Simulation summary

Formula	Method	Remark	Total thermal conductivity at 300 K [W m⁻¹ K⁻¹]	Electronic part of the thermal conductivity (κ_el) at 300 K [W m⁻¹ K⁻¹]	κ_lat at T = 300 K [W m⁻¹ K⁻¹]
glassy Zr-Ta-Si (25 at.% Ta and 20 at.% Si, balance Zr)	r2SCAN	a learned potential made the glass; this method failed its lab check	4.59	4.11	0.47